Simulation summary

SnPtSe4 (space group Imma)
functional: PET-OMat-S (machine-learned potential)
volume of the unit cell: 634.9 Å³
number of formula units Z: 4
volume per atom: 26.45 Å³

MgAlSn (space group I4/mmm)
functional: r²SCAN
volume of the unit cell (Z = 4): 263.6 Å³
volume per atom: 21.97 Å³

Ruddlesden-Popper Sr$_2$MnO$_4$
functional: PET-OMat-S (machine-learned potential)
remark: not the ground state
volume of the unit cell (Z = 2): 187.3 Å³

CaGa2Al2 (space group C2/m)
functional: PBEsol
volume of the unit cell: 407.7 Å³
number of formula units Z: 4
volume per atom: 20.38 Å³

Ca$_3$GaP (space group Pnma)
functional: r2SCAN+rVV10
volume of the unit cell (Z = 4): 545.0 Å³

Ta$_4$FeS$_8$ (space group F$\bar{4}$3m)
functional: PBEsol
volume of the unit cell: 960.1 Å³
number of formula units Z: 4

CuNb$_3$O$_8$ (space group C2/c)
functional: HISS
volume of the unit cell: 558.9 Å³
number of atoms in the cell: 48

MgZn2Se3 (space group Imm2)
functional: WC
volume of the unit cell: 291.3 Å³
number of formula units Z: 2

BaNi$_2$Sb$_2$O$_8$ (space group R3)
functional: PBEsol
volume of the unit cell (hexagonal axes): 544.1 Å³
number of atoms in the cell: 39

Ca$_6$N$_3$I$_2$Br (space group P$\bar{3}$m1)
functional: r²SCAN
volume of the unit cell (12 atoms): 263.5 Å³

Ir$_3$Sn$_7$ (space group Im$\bar{3}$m)
functional: PBE
volume of the unit cell (40 atoms): 861.2 Å³
volume per atom: 21.53 Å³

Ge$_2$TiSiN$_4$O$_2$ (space group P1)
functional: SevenNet-0 (machine-learned potential)
volume of the unit cell: 143.0 Å³
number of formula units Z: 1

rhombohedral Sb (space group R$\bar{3}$m)
functional: rev-vdW-DF2
volume of the unit cell (hexagonal axes, 6 atoms): 188.0 Å³

Cd5PbSe6 (space group P-3m1)
functional: PBE+D3
volume of the unit cell: 288.4 Å³
number of atoms in the cell: 12

Ba$_6$ZrS$_8$ (space group Fm$\bar{3}$m)
functional: HSE06
volume of the unit cell (60 atoms): 1973 Å³
volume per atom: 32.88 Å³

delafossite CuAlO$_2$ (space group R$\bar{3}$m)
functional: PBEsol
volume of the unit cell (hexagonal axes, 12 atoms): 119.0 Å³

ZnGaNO (space group Pmc2$_1$)
functional: PET-MAD-S 1.6 (machine-learned potential)
volume of the unit cell: 93.20 Å³
number of atoms in the cell: 8
volume per atom: 11.65 Å³

Tl$_2$Hg$_3$Te$_4$ (space group C2/c)
functional: r2SCAN-L
volume of the unit cell: 1248 Å³
number of formula units Z: 4

GaBN$_2$ (space group P3m1)
functional: SCAN
volume of the unit cell (4 atoms): 35.23 Å³
volume per atom: 8.806 Å³

MgPb2SnSe4 (space group P2/m)
functional: BLYP
volume of the unit cell (Z = 1): 232.5 Å³
volume per atom: 29.07 Å³

PbGeSi$_2$O$_8$ (space group C2/m)
functional: PBEsol
volume of the unit cell (Z = 2): 231.3 Å³

Ba3Cd2Sb4 (space group C2/m)
functional: PBE
volume of the unit cell: 649.1 Å³
number of formula units Z: 2

Nb$_6$Rh$_5$Ir (space group Immm)
functional: r²SCAN
volume of the unit cell: 375.8 Å³
number of atoms in the cell: 24
volume per atom: 15.66 Å³

Ta$_3$Se$_{12}$I (space group P4/mnc)
functional: HISS
volume of the unit cell (64 atoms): 1818 Å³

Ga$_2$IrO$_5$ (space group C2/m)
functional: r²SCAN
volume of the unit cell: 332.2 Å³
number of formula units Z: 4
volume per atom: 10.38 Å³

AgInSn (space group R3m)
functional: PBEsol
remark: doubtful: it relaxed to a cell whose proportions differ from the given one's by over 8%
volume of the unit cell (hexagonal axes): 201.6 Å³
number of formula units Z: 3
volume per atom: 22.40 Å³

In$_2$Ga (space group Cmcm)
functional: LDA
volume of the unit cell (12 atoms): 269.3 Å³

CuAl$_6$ (space group C2/m)
functional: EAM (force field)
volume of the unit cell (Z = 2): 223.8 Å³

Ag$_2$(BF$_4$)F$_2$ (space group Pmc2$_1$)
functional: r²SCAN
volume of the unit cell (18 atoms): 266.2 Å³

MgCdTe2 (space group Cm)
functional: PBEsol
volume of the unit cell: 540.0 Å³
number of atoms in the cell: 16

AuInHfO5 (space group P212121)
functional: r²SCAN
volume of the unit cell (32 atoms): 431.7 Å³
volume per atom: 13.49 Å³

Be(N$_3$)Cl (space group Pmma)
functional: r2SCAN+rVV10
volume of the unit cell: 140.7 Å³
number of atoms in the cell: 10